## monoclinic Zr2Ni6Cu (C2/m)
DFT (r2SCAN) results
remark: metallic, and in good metals electrons carry most of the heat
bulk over shear modulus: 2.44
longitudinal sound speed: 5.84 km/s
transverse sound speed: 3.01 km/s
mean sound speed: 3.37 km/s
Debye temperature: 429 K
minimum lattice thermal conductivity: 1.2 W/(m K)

## cubic NaNiH3 (Pm-3m)
DFT (r2SCAN) results
bulk over shear modulus: 1.19
longitudinal sound speed: 6.80 km/s
transverse sound speed: 4.28 km/s
mean sound speed: 4.71 km/s
Debye temperature: 707 K
minimum lattice thermal conductivity: 2.2 W/(m K)

## HfTaFe4 (F-43m)
DFT (r2SCAN) results
remark: metallic, and in good metals electrons carry most of the heat
bulk over shear modulus: 1.71
longitudinal sound speed: 5.22 km/s
transverse sound speed: 2.99 km/s
mean sound speed: 3.32 km/s
Debye temperature: 411 K
minimum lattice thermal conductivity: 1.1 W/(m K)

## Sc4O (Cmce)
DFT (r2SCAN) results
remark: metallic, and in good metals electrons carry most of the heat
bulk over shear modulus: 1.93
longitudinal sound speed: 6.34 km/s
transverse sound speed: 3.51 km/s
mean sound speed: 3.91 km/s
Debye temperature: 434 K
minimum lattice thermal conductivity: 1.0 W/(m K)

## Ba2ScTaS6 (P21/c)
DFT (r2SCAN) results
bulk over shear modulus: 2.19
longitudinal sound speed: 5.04 km/s
transverse sound speed: 2.69 km/s
mean sound speed: 3.00 km/s
Debye temperature: 310 K
minimum lattice thermal conductivity: 0.70 W/(m K)

## tetragonal Ca4AgGa (P4/mmm)
DFT (r2SCAN) results
remark: metallic, and in good metals electrons carry most of the heat
bulk over shear modulus: 1.61
longitudinal sound speed: 4.08 km/s
transverse sound speed: 2.38 km/s
mean sound speed: 2.64 km/s
Debye temperature: 251 K
minimum lattice thermal conductivity: 0.50 W/(m K)

## cubic Ta6AlSi (Pm-3)
DFT (r2SCAN) results
remark: metallic, and in good metals electrons carry most of the heat
bulk over shear modulus: 3.06
longitudinal sound speed: 4.48 km/s
transverse sound speed: 2.14 km/s
mean sound speed: 2.40 km/s
Debye temperature: 278 K
minimum lattice thermal conductivity: 0.74 W/(m K)

## hexagonal InGaO3
DFT (r2SCAN) results
bulk over shear modulus: 2.38
longitudinal sound speed: 6.78 km/s
transverse sound speed: 3.52 km/s
mean sound speed: 3.94 km/s
Debye temperature: 519 K
minimum lattice thermal conductivity: 1.5 W/(m K)

## Ag6Si2O7 (P2/c)
DFT (r2SCAN) results
bulk over shear modulus: 4.72
longitudinal sound speed: 4.00 km/s
transverse sound speed: 1.63 km/s
mean sound speed: 1.84 km/s
Debye temperature: 231 K
minimum lattice thermal conductivity: 0.71 W/(m K)

## cubic PdInGe (F-43m)
DFT (r2SCAN) results
remark: metallic, and in good metals electrons carry most of the heat
bulk over shear modulus: 4.55
longitudinal sound speed: 3.97 km/s
transverse sound speed: 1.63 km/s
mean sound speed: 1.85 km/s
Debye temperature: 203 K
minimum lattice thermal conductivity: 0.55 W/(m K)

## CuIn5Se8 (P-42m)
r2SCAN+rVV10 results
bulk over shear modulus: 2.02
longitudinal sound speed: 3.34 km/s
transverse sound speed: 1.83 km/s
mean sound speed: 2.04 km/s
Debye temperature: 201 K
minimum lattice thermal conductivity: 0.43 W/(m K)

## cubic Nb6FeIr (Pm-3)
DFT (r2SCAN) results
remark: metallic, and in good metals electrons carry most of the heat
bulk over shear modulus: 2.26
longitudinal sound speed: 5.71 km/s
transverse sound speed: 3.01 km/s
mean sound speed: 3.37 km/s
Debye temperature: 391 K
minimum lattice thermal conductivity: 0.99 W/(m K)